Simulation summary

When the (110) facet of IrZn₄ in I4/m, #87 is calculated with PBEsol, the E_surf is 1.25 J/m².
When the (110) facet of Ca₂V₂O₇ in P1̄, #2 is calculated with r2SCAN+rVV10, the E_surf is 0.72 J/m².
When the (011̄2) facet of SrW₆Br₆Cl₈ in R3̄, #148 is calculated with r2SCAN, the E_surf is 0.12 J/m².
We ran r2SCAN on the (202̄1) facet of Pm₃Er in P6₃/mmc, #194 and found that its E_surf is 0.93 J/m².
We ran r2SCAN on the (010) facet of Zr₂Se₂S in C2/m, #12 and found that its E_surf is 0.53 J/m².
When the (110) facet of Sc₃InO₆ in Pcca, #54 is calculated with r2SCAN, the E_surf is 1.43 J/m².
We ran r2SCAN on the (110) facet of ScNiSn in F4̄3m, #216 (8.6 Å thin film) and found that its E_surf is 1.38 J/m².
When the (100) facet of Tl₂PdBr₄ in P4/mmm, #123 is calculated with r2SCAN+rVV10 (remark: may be polar), the E_surf is 0.41 J/m².
We ran PBEsol+D3(BJ) on the (110) facet of BaMgH₄ in Cmcm, #63 (3.9 Å thin film) (remark: doubtful: it includes the strain energy of another functional's geometry) and found that its E_surf is 0.72 J/m².
We ran r2SCAN+rVV10 on the (210) facet of MgB₄ in Pnma, #62 and found that its E_surf is 2.02 J/m².
When the (001) facet of Mn₂Ir in Cmcm, #63 is calculated with r2SCAN, the E_surf is 2.21 J/m².
When the (001) facet of Nb₅GaSn₂ in C2/c, #15 (11.5 Å thin film) is calculated with HSE06 (remark: doubtful: it includes the strain energy of another functional's geometry), the E_surf is 1.96 J/m².
We ran rMS-RPBEl on the (010) facet of NpPt in Cmcm, #63 (5.1 Å thin film) (remark: doubtful: it includes the strain energy of another functional's geometry) and found that its E_surf is 1.04 J/m².
We ran r2SCAN on the (001) facet of YRh₂Ge₂ in I4/mmm, #139 (outermost layer half a layer of Y, subsurface Ge) and found that its E_surf is 1.31 J/m².
When the (310) surface of MgHg3Se4 in P-43m is calculated with r2SCAN (remark: perhaps lowered by a distortion), the E_surf is 0.24 J/m².
When the (110) facet of PbCrO₄ in I4₁/amd, #141 (spin polarisation off) is calculated with r2SCAN+rVV10, the E_surf is 0.43 J/m².